Computed values

| Compound | Space group | Theory | Result |
|---|---|---|---|
| C₁₆H₄F₆P₂Te₂ | P1̄ | r2SCAN+rVV10 | unit cell volume 395.0 Å³; number of atoms in the cell 30; volume per atom 13.17 Å³ |
| SrCa₂O₃ | P3̄m1 | DFT (LDA) | conventional cell volume 84.39 Å³; number of atoms in the cell 6 |
| CeMn2Ge2 | I4/mmm | PET-OMat-S (machine-learned potential) | volume of the unit cell 173.2 Å³; number of formula units Z 2 |
| Ca₂AsPS₆ | R3 | r2SCAN+D3(BJ) | unit-cell volume (hexagonal axes, Z = 3) 724.0 Å³ |
| Zn₃S₂Se | I4̄m2 | DFT-PBE | volume of the unit cell (Z = 2) 256.5 Å³; volume per atom 21.38 Å³ |
| InGaPSb | Pmm2 | DFT-HSE06 | volume of the unit cell 216.9 Å³; number of formula units Z 2 |
| ZnIn₂SnSb₄ | I4̄2m | DFT-r2SCAN | unit-cell volume (Z = 2) 533.9 Å³ |
| Gd₃MgPdCd₂Ga₂ | Amm2 | DFT-r2SCAN | conventional cell volume (Z = 2) 403.9 Å³ |
| Ta5Ge3 | I4/mcm | DFT-r2SCAN | unit cell volume (Z = 4) 527.0 Å³ |
| CdInAlSe₄ | I4̄ | DFT-PBEsol | unit cell volume 378.4 Å³; number of formula units Z 2 |
| Sr₂AgAuBi₂ | Cm | PET-MAD-S 1.6 (machine-learned potential) | volume of the unit cell (24 atoms) 721.1 Å³ |
| MgB₂C₂ | Pnnm | DFT-r2SCAN | unit-cell volume 92.00 Å³; number of formula units Z 2 |
| In₃AlP₂Sb₂ | Amm2 | DFT-PBEsol | volume of the conventional unit cell 899.8 Å³; number of formula units Z 4 |
| Ca₂Ga₂O₅ | Pbcm | DFT-HSE06 | conventional cell volume (Z = 8) 872.6 Å³; volume per atom 12.12 Å³ |
| K₂InBr₄Cl | I4mm | PET-OMat-S (machine-learned potential) | unit cell volume (Z = 2) 610.4 Å³ |
| AlGa₂B₃N₆ | Cm | DFT-PBEsol | unit-cell volume 202.3 Å³; number of atoms in the cell 24 |